Calculated properties

Calculations on orthorhombic Be1 Ir2 Ru2 Si2 (Pnma, #62) with DFT-PBEsol yield a conventional cell volume (28 atoms) of 342.2 Å³. With hybrid DFT (HSE06), we obtain for NaCuHgSnSe4 (I-4) a conventional cell volume of 442.9 Å³ and a number of atoms in the cell of 16. Calculations on monoclinic Ba2 Ge1 O6 Sn1 (P21, #4) with DFT (r2SCAN) yield a conventional cell volume of 355.1 Å³ and a number of formula units Z of 2. With DFT (r2SCAN), we obtain for orthorhombic Mo1 Si4 Ta2 Ti1 (Pmm2, #25) a conventional cell volume (8 atoms) of 122.4 Å³. With PET-MAD-S 1.6 (machine-learned potential), we obtain for monoclinic Mg1 Pt1 Zn1 (Pm, #6) a conventional cell volume (Z = 2) of 91.86 Å³. With DFT (r2SCAN), we obtain for orthorhombic Be1 Cu2 Li3 (Pmm2, #25) a conventional cell volume (6 atoms) of 79.62 Å³ and a volume per atom of 13.27 Å³. Calculations on rhombohedral In1 O6 Ti3 (R3, #146) with SevenNet-0 (machine-learned potential) yield a conventional cell volume (hexagonal axes) of 344.9 Å³, a number of atoms in the cell of 30 and a volume per atom of 11.50 Å³. Calculations on monoclinic Cr3 O8 (P21/c, #14) with DFT (r2SCAN) yield a conventional cell volume of 306.7 Å³ and a number of atoms in the cell of 22. Calculations on PdSn (Pm-3m) with DFT-PBE yield a conventional cell volume of 38.28 Å³, a number of formula units Z of 1 and a volume per atom of 19.14 Å³. With DFT (r2SCAN), we obtain for SrTiCu (Cmcm) a conventional cell volume of 674.9 Å³ and a number of formula units Z of 8. With r2SCAN+rVV10, we obtain for monoclinic O3 Pd1 Te1 (C2/m, #12) a conventional cell volume (20 atoms) of 268.0 Å³. With r2SCAN+D4, we obtain for triclinic C16H2Br2F10N4 (P-1, #2) a conventional cell volume (Z = 1) of 416.2 Å³. Calculations on monoclinic La2 Rh2 Sn1 (C2/c, #15) with DFT (r2SCAN) yield a conventional cell volume of 470.0 Å³ and a number of formula units Z of 4. With DFT (r2SCAN), we obtain for rhombohedral Br1 H3 O1 (R3m, #160) a conventional cell volume (hexagonal axes, Z = 3) of 206.4 Å³. Calculations on orthorhombic Bi1 O4 P1 (Cmcm, #63) with OFR2 yield a conventional cell volume (24 atoms) of 318.7 Å³. With vdW-DF3-opt1, we obtain for monoclinic Al2 S1 Se1 Te1 (Cc, #9) a conventional cell volume (20 atoms) of 527.0 Å³. With hybrid DFT (HSE06), we obtain for orthorhombic Ge1 Pt4 (Cmmm, #65) a conventional cell volume (Z = 2) of 159.8 Å³ and a volume per atom of 15.98 Å³. With DFT (r2SCAN), we obtain for tetragonal Dy1 Ru2 Si2 (I4/mmm, #139) a conventional cell volume (Z = 2) of 166.2 Å³ and a volume per atom of 16.62 Å³. With DFT (r2SCAN), we obtain for tetragonal Co15 Ni2 Sn1 (P4/mmm, #123) a conventional cell volume (Z = 2) of 405.7 Å³. Calculations on monoclinic Cr1 Ge6 Nb1 Ta4 (P2/m, #10) with hybrid DFT (HSE06) yield a conventional cell volume (12 atoms) of 212.4 Å³. Calculations on orthorhombic Be1 Sb2 (C2221, #20) with DFT (r2SCAN) yield a conventional cell volume (12 atoms) of 340.3 Å³. Calculations on TiWCo5Pt (Pmm2) with vdW-DF-cx yield a conventional cell volume of 94.23 Å³ and a number of formula units Z of 1. With PET-OMat-S (machine-learned potential), we obtain for Ir2AgPt3Ni2Al8 (Amm2) (remark: doubtful: it relaxed to a cell whose proportions differ from the given one's by over 8%) a conventional cell volume of 453.4 Å³ and a number of atoms in the cell of 32. With DFT-PBEsol, we obtain for hexagonal As1 Ca1 Cd1 I1 (P-6m2, #187) a conventional cell volume (4 atoms) of 134.1 Å³. Calculations on orthorhombic Al1 B3 N2 P2 (Pmm2, #25) with DFT (r2SCAN) yield a conventional cell volume of 94.06 Å³ and a number of atoms in the cell of 8. Calculations on SrGaSnH (P3m1) with PET-OMat-S (machine-learned potential) yield a conventional cell volume (Z = 1) of 89.66 Å³. Calculations on rhombohedral Li2 O6 S1 Si1 (R3, #146) with mBEEF yield a conventional cell volume (hexagonal axes, 30 atoms) of 248.9 Å³. Calculations on rhombohedral Al4 Cd1 Sb4 Se1 (R3m, #160) with hybrid DFT (HSE06) yield a conventional cell volume (hexagonal axes) of 878.2 Å³, a number of formula units Z of 3 and a volume per atom of 29.27 Å³. With r2SCAN+rVV10, we obtain for Nb2NiTe6 (C2/m) a conventional cell volume of 469.4 Å³ and a number of formula units Z of 2. Calculations on hexagonal Ba1 Pt5 (P6/mmm, #191) with hybrid DFT (HSE06) yield a conventional cell volume (Z = 1) of 115.3 Å³ and a volume per atom of 19.21 Å³. With DFT-PBEsol, we obtain for tetragonal Ag2 As1 Na1 O4 (I-42m, #121) a conventional cell volume (Z = 2) of 238.5 Å³. With DFT-PBEsol, we obtain for rhombohedral Al1 O3 Y1 (R-3c, #167) a conventional cell volume (hexagonal axes, 30 atoms) of 301.4 Å³ and a volume per atom of 10.05 Å³.